Calculated properties

MoPt2-type VPt2 (space group Immm); r²SCAN-L; unit-cell volume: 88.26 Å³; number of atoms in the cell: 6; volume per atom: 14.71 Å³
CaRhPt (space group Imma); r2SCAN; volume of the unit cell: 216.6 Å³; number of atoms in the cell: 12
TaNbP2 (space group P3m1); PBE; unit-cell volume: 78.66 Å³; number of formula units Z: 1
NbFeSe2 (space group P21/c); r²SCAN+D3(BJ); cell volume: 321.7 Å³; number of formula units Z: 4
NiCoTe3 (space group C2/m); r²SCAN+rVV10; conventional cell volume: 415.4 Å³; number of atoms in the cell: 20
Ta5Mo (space group Cmmm); PBEsol; conventional cell volume (12 atoms): 206.3 Å³
Mg3VO4 (space group Cmmm); SevenNet-0 (machine-learned potential); unit cell volume: 158.5 Å³; number of atoms in the cell: 16; volume per atom: 9.905 Å³
Pb2ZnO2BrCl (space group Cm); vdW-DF3-opt2; conventional cell volume (14 atoms): 291.2 Å³; volume per atom: 20.80 Å³
Ti2ZnGa (space group P4/mmm); r2SCAN; volume of the conventional unit cell: 61.32 Å³; number of formula units Z: 1
K2AgAuZrTe4 (space group C222); HSE06; cell volume V (18 atoms): 612.5 Å³; volume per atom: 34.03 Å³
MgV2O2F8 (space group C2/m); rVV10; unit cell volume: 371.4 Å³; number of formula units Z: 2
TiPt2NiSi4 (space group Pm); PET-OMat-S (machine-learned potential); unit cell volume (8 atoms): 117.6 Å³
Li2CaY3S6 (space group C2/m); r²SCAN+SOC; volume of the unit cell (24 atoms): 504.7 Å³
CuGe7V8O32 (space group Cm); HSE06; unit-cell volume (Z = 2): 918.7 Å³; volume per atom: 9.570 Å³
Ca2NbWN5 (space group Cmc21); r2SCAN; unit-cell volume: 490.0 Å³; number of formula units Z: 4; volume per atom: 13.61 Å³
C15 LaRu2 (space group Fd-3m); vdW-DF2; cell volume: 501.6 Å³; number of atoms in the cell: 24; volume per atom: 20.90 Å³
MgLa2N (space group P63/mmc); PBEsol; volume of the conventional unit cell (8 atoms): 202.6 Å³
L12 ZrAl3 (space group Pm-3m); r2SCAN; volume of the unit cell (Z = 1): 68.20 Å³; volume per atom: 17.05 Å³
Sn2Ge5Te7 (space group C2/m); LDA; cell volume V: 751.2 Å³; number of atoms in the cell: 28; volume per atom: 26.83 Å³
Rb3BiSe3 (space group P213); HSEsol; cell volume (Z = 4): 1032 Å³; volume per atom: 36.86 Å³
La24DyGa7O48 (space group Cm); r2SCAN; conventional cell volume (160 atoms): 2550 Å³
Zn2SnGeO6 (space group R3); SevenNet-l3i5 (machine-learned potential); conventional cell volume (hexagonal axes): 334.3 Å³; number of atoms in the cell: 30; volume per atom: 11.14 Å³
Ba5SrSe2Te4 (space group C2/m); PBEsol; unit cell volume (24 atoms): 928.4 Å³
CoPSe (space group P21/c); r2SCAN; unit cell volume (Z = 4): 178.2 Å³; volume per atom: 14.85 Å³